Task: estimate the r2SCAN+U result for MnTi(PO4)2 (R3).
Answer: magnetisation 0.13 T

Q: What does r2SCAN+rVV10 give for Tl2Np2ZrSe6 (C2/m)?
A: The magnetisation is 0.28 T.

Q: What does r²SCAN give for K2CaPu3O12 (C2/m)?
A: The magnetisation is 0.16 T.

Q: What does r²SCAN give for Fe2Pd6Ge (Fmmm)?
A: The magnetisation is 0.70 T and the spin polarisation at Fermi level is -33 %.

Q: What does r²SCAN give for Y3Co8 (Im-3m)?
A: The magnetisation is 0.82 T and the spin polarisation at Fermi level is -28 %.

Task: estimate the r²SCAN result for MnPd14Bi (P4/mmm).
Answer: magnetisation 0.29 T and spin polarisation at Fermi level -22 %

Q: What does r2SCAN+U give for MnP4O12 (Pbcn)?
A: The magnetisation is 0.15 T.

Q: What does r²SCAN give for Sr4MgGa2 (R-3m)?
A: The magnetisation is 0.012 T and the spin polarisation at Fermi level is -39 %.

Task: estimate the r²SCAN result for MnNi4Pt (Cmmm).
Answer: magnetisation 1.14 T and spin polarisation at Fermi level -48 %

Task: estimate the r²SCAN result for Ti6Fe5Ga (Immm).
Answer: magnetisation 0.15 T and spin polarisation at Fermi level -2 %

Task: estimate the r²SCAN result for La5Ag4Sn (P4/mmm).
Answer: magnetisation 0.028 T and spin polarisation at Fermi level 15 %

Task: estimate the r²SCAN result for Ba3Sc2O7 (I4/mmm).
Answer: magnetisation 0.12 T and spin polarisation at Fermi level -100 %

Task: estimate the r²SCAN result for La4SnGeO (Cmcm).
Answer: magnetisation 0.081 T and spin polarisation at Fermi level 55 %

Q: What does r²SCAN give for V3Fe8Al (P3m1)?
A: The magnetisation is 0.88 T and the spin polarisation at Fermi level is -50 %.

Task: estimate the r²SCAN result for AcPtGeO6 (P312).
Answer: magnetisation 0.095 T and spin polarisation at Fermi level -98 %

Q: What does r2SCAN+U give for CrPu(BO3)2 (R-3)?
A: The magnetisation is 0.87 T.

Q: What does r2SCAN+rVV10 give for Rb4Cu3Cl10 (I4/mmm)?
A: The magnetisation is 0.026 T and the spin polarisation at Fermi level is -22 %.

Q: What does r²SCAN give for TiCrMn2 (P4/mmm)?
A: The magnetisation is 0.36 T and the spin polarisation at Fermi level is -9 %.

Task: estimate the r2SCAN+U result for CuCr2O5 (C2/c).
Answer: magnetisation 0.44 T

Q: What does r²SCAN give for Fe5CoGa2 (Pbam)?
A: The magnetisation is 1.72 T and the spin polarisation at Fermi level is 1 %.

Task: estimate the r2SCAN+U result for Rb2V3MoF12 (R-3m).
Answer: magnetisation 0.44 T and spin polarisation at Fermi level 100 %

Q: What does r2SCAN+rVV10 give for Gd5CoSb2 (Pnma)?
A: The magnetisation is 2.10 T and the spin polarisation at Fermi level is -16 %.

Q: What does r²SCAN give for MnPt9Sb2 (P4/mmm)?
A: The magnetisation is 0.32 T and the spin polarisation at Fermi level is -22 %.

Task: estimate the r²SCAN result for BaEuInNbO6 (F-43m).
Answer: magnetisation 0.58 T